DFT results

According to full matrix elements in PBEsol, on HSE06's bands, pseudobrookite Sc2TiO5 (carriers: holes) has a μh from full matrix elements of 18 cm2/V·s.